We ran r2SCAN on Pd15AgBi4 (P4/mmm) and found that its plasma frequency is 2.27 eV, its rms Fermi velocity is 3.41 ×10⁵ m/s, its resistivity times mean free path is 36.2 ×10⁻¹⁶ Ω m², its lowest plasma frequency is 1.72 eV, its highest plasma frequency is 2.50 eV and its resistivity times mean free path along best axis is 30.1 ×10⁻¹⁶ Ω m².